Calculated properties

CrVO4-type VPO₄ | spin-polarised G₀W₀@HSE06 (with PBEsol+U's spin-orbit coupling added) | exchange splitting of the conduction band minimum from G0W0 on top of HSE06 including spin-orbit coupling: 0.00 eV | HSE06+G0W0 band gap with spin-orbit coupling: 4.29 eV | E(lowest empty d) − E_CBM (G₀W₀/HSE06 + SOC): 0.00 eV
trirutile VTa₂O₆ | spin-polarised G₀W₀@HSE06 (with PBEsol+U's spin-orbit coupling added) | exchange splitting of the conduction band minimum from G0W0 on top of HSE06 including spin-orbit coupling: 0.00 eV | HSE06+G0W0 band gap with spin-orbit coupling: 1.47 eV | E(lowest empty d) − E_CBM (G₀W₀/HSE06 + SOC): 0.00 eV